First-principles data

AlCrRhO6 in P4_2nm, #102, 600 K
functional: r2SCAN
lattice thermal conductivity (a): 7.8 W/(m K)
lattice thermal conductivity (b): 7.8 W/(m K)
lattice thermal conductivity (c): 10 W/(m K)

La3AgGeTe7 in P6_3, #173, 600 K
functional: r2SCAN+rVV10
lattice thermal conductivity (a): 0.60 W/(m K)
lattice thermal conductivity (b): 0.60 W/(m K)
lattice thermal conductivity (c): 0.66 W/(m K)

Cu2(PO4)(OH) in P2_1/c, #14, 300 K
functional: r2SCAN
lattice thermal conductivity: 1.1 W/(m K)
isotopically pure lattice thermal conductivity: 1.1 W/(m K)
lattice thermal conductivity in 100 nm grains: 1.0 W/(m K)
isochoric heat capacity: 2.44 MJ/(m³ K)

Al2O3 in C2/m, #12, 300 K
functional: r2SCAN
lattice thermal conductivity: 14 W/(m K)
isotopically pure lattice thermal conductivity: 14 W/(m K)
lattice thermal conductivity in 100 nm grains: 8.6 W/(m K)
lattice thermal diffusivity: 5.7 mm²/s
isochoric heat capacity: 2.41 MJ/(m³ K)
heat capacity weighted anharmonic linewidth percent of frequency: 2.2
lab value: Al2O3 (sapphire (α), R-3c): thermal conductivity 30 W/(m K) (300 K)

BaMg2Ga2N4 in Cm, #8, 300 K
functional: r2SCAN
lattice thermal conductivity: 8.3 W/(m K)
isotopically pure lattice thermal conductivity: 8.4 W/(m K)
lattice thermal conductivity in 100 nm grains: 4.6 W/(m K)
lattice thermal diffusivity: 3.4 mm²/s
isochoric heat capacity: 2.40 MJ/(m³ K)
heat capacity weighted anharmonic linewidth percent of frequency: 1.3

TiSn2O6 in P4_2/mnm, #136, 600 K
functional: r2SCAN
lattice thermal conductivity: 8.6 W/(m K)
isotopically pure lattice thermal conductivity: 8.7 W/(m K)
lattice thermal conductivity in 100 nm grains: 6.2 W/(m K)
lattice thermal diffusivity: 2.6 mm²/s
isochoric heat capacity: 3.30 MJ/(m³ K)
heat capacity weighted anharmonic linewidth percent of frequency: 3.4

monticellite (CaMgSiO4), 300 K
functional: r2SCAN
lattice thermal conductivity (a): 5.1 W/(m K)
lattice thermal conductivity (b): 7.7 W/(m K)
lattice thermal conductivity (c): 7.7 W/(m K)
lab value: thermal conductivity 3.19 W/(m K) (monticellite, 298 K), thermal conductivity 3.18 W/(m K) (monticellite, 298 K)

CsGdMo2O8 in P2/c, at 300 K
functional: r2SCAN
lattice thermal conductivity (a): 0.50 W/(m K)
lattice thermal conductivity (b): 1.2 W/(m K)
lattice thermal conductivity (c): 1.6 W/(m K)